First-principles data

| Formula | Space group | Functional | Remark | Result |
|---|---|---|---|---|
| lanthanum palladium phosphide LaPd2P2 | P4/nmm | r²SCAN | - | conventional cell volume 180.3 Å³; number of atoms in the cell 10; volume per atom 18.03 Å³ |
| AuAl3 intermetallic | P6_3/mmc | r²SCAN | - | volume of the conventional unit cell 140.5 Å³; number of atoms in the cell 8 |
| Hf3Fe2Ni intermetallic | P4/mmm | GGA-PBEsol | - | unit cell volume (6 atoms) 90.47 Å³ |
| Ruddlesden–Popper Ti3Gd2Na2O10 | - | PBE+U | - | unit cell volume (Z = 2) 420.9 Å³ |
| yttrium platinum silicide Y4Pt3Si | Pmc2_1 | r²SCAN | - | unit-cell volume (16 atoms) 356.3 Å³; volume per atom 22.27 Å³ |
| Pt4AuNi5 intermetallic | P4/mmm | r²SCAN | doubtful | cell volume V (10 atoms) 133.0 Å³ |
| fluorite-type bismuth dioxide | - | GGA-PBE | - | volume of the conventional unit cell 168.1 Å³; number of atoms in the cell 12 |
| ZnCd3Se4 | P-43m | GGA-PBEsol | - | cell volume (8 atoms) 212.5 Å³ |
| CrFePt6 intermetallic | P4/mmm | GGA-PBEsol | - | volume of the unit cell (Z = 1) 115.1 Å³; volume per atom 14.39 Å³ |
| bismuth thiophosphate | Ibca | DFT-LDA | - | unit cell volume 2141 Å³; number of atoms in the cell 96 |
| iridium tin telluride IrSnTe4 | C2/m | PET-MAD-S 1.6 (machine-learned potential) | - | cell volume 338.6 Å³; number of formula units Z 2 |
| TiCoAgAl intermetallic | I-4m2 | PET-OMat-S (machine-learned potential) | - | conventional cell volume (8 atoms) 117.4 Å³ |
| NiRuF6 | P312 | PET-OMat-S (machine-learned potential) | - | unit cell volume 97.67 Å³; number of atoms in the cell 8; volume per atom 12.21 Å³ |
| rubidium lutetium scandium sulfide Rb2LuScS4 | P2/m | r²SCAN | - | unit cell volume (Z = 1) 202.0 Å³; volume per atom 25.25 Å³ |
| ZrNbAl2Ga2 intermetallic | Imm2 | r²SCAN | - | cell volume 195.4 Å³; number of formula units Z 2 |
| yttrium indium zirconium nitride YInZr2N4 | Cmmm | GGA-PBEsol | - | unit cell volume 200.6 Å³; number of formula units Z 2 |